PBEsol predicts that monoclinic BaLaFeTaO6 in Cm has a volume of the unit cell (Z = 2) of 259.3 Å³ and a volume per atom of 12.96 Å³.
PBEsol gives GeTaCSn in P3m1 a volume of the unit cell (8 atoms) of 147.2 Å³.
r2SCAN+U predicts that Cu2MnTi3(PO4)6 in P1 has a volume of the unit cell of 439.9 Å³ and a number of formula units Z of 1.
HSE06 gives zinc-blende manganese selenide in F-43m a volume of the unit cell of 206.4 Å³ and a number of atoms in the cell of 8.
LDA predicts that tetragonal Ti2Ge in I4/mcm has a volume of the unit cell (Z = 4) of 183.7 Å³ and a volume per atom of 15.31 Å³.
revPBE+D3(BJ) predicts that anti-CdI2-type silver oxide has a volume of the unit cell (Z = 1) of 41.50 Å³.
LDA+SOC gives tetragonal Ba2PoTe in P4/mmm a volume of the unit cell of 167.7 Å³, a number of atoms in the cell of 4 and a volume per atom of 41.93 Å³.
r2SCANh predicts that monoclinic In2Si2O7 (indium disilicate) in P21/c has a volume of the unit cell (Z = 2) of 259.2 Å³.
PBEsol predicts that tetragonal BaMoS4 in I41/a has a volume of the unit cell of 652.1 Å³ and a number of formula units Z of 4.
r2SCAN predicts that orthorhombic MgSe2 in Pnnm has a volume of the unit cell (6 atoms) of 138.7 Å³.
r2SCAN+D3(BJ)+SOC gives hexagonal Sc3Ru2In3 in P-62m a volume of the unit cell of 154.7 Å³ and a number of atoms in the cell of 8.
r2SCAN predicts that rhombohedral CdHgAsBr in R3m has a volume of the unit cell (hexagonal axes, Z = 3) of 380.8 Å³.
PBEsol predicts that orthorhombic HfTiW2Si4 in Pmm2 has a volume of the unit cell (8 atoms) of 122.4 Å³ and a volume per atom of 15.30 Å³.
r2SCAN gives trigonal LiY3Al2 in P-3m1 a volume of the unit cell of 145.6 Å³ and a number of formula units Z of 1.
r2SCAN predicts that orthorhombic Th2O(PO4)2 (dithorium oxide phosphate) in Cmce has a volume of the unit cell (52 atoms) of 863.7 Å³ and a volume per atom of 16.61 Å³.
r2SCAN predicts that triclinic CsRuClO6 in P-1 has a volume of the unit cell of 690.5 Å³ and a number of atoms in the cell of 36.
r2SCAN gives rhombohedral Li4CdO3 in R-3m a volume of the unit cell (hexagonal axes) of 223.4 Å³ and a number of atoms in the cell of 24.
r2SCAN gives cubic Sr4CaRu3O12 in Im-3m a volume of the unit cell (40 atoms) of 519.6 Å³.
PBEsol gives CuGaO2 in C2/m a volume of the unit cell of 87.54 Å³ and a number of formula units Z of 2.
r2SCAN predicts that Zr4NbGa3 in I4/mcm has a volume of the unit cell of 617.9 Å³ and a number of formula units Z of 4.
HSE06 gives tetragonal CuHg2GaS4 in I-4 a volume of the unit cell (Z = 2) of 354.9 Å³.
PBEsol gives tetragonal FeCo3Al4 in P4/mmm a volume of the unit cell (8 atoms) of 90.37 Å³ and a volume per atom of 11.30 Å³.
r2SCAN gives monoclinic Rb2TcBr2I4 in C2/m a volume of the unit cell (Z = 2) of 670.7 Å³.
PBE gives cubic Rb2HfI6 in Fm-3m a volume of the unit cell of 1653 Å³, a number of formula units Z of 4 and a volume per atom of 45.91 Å³.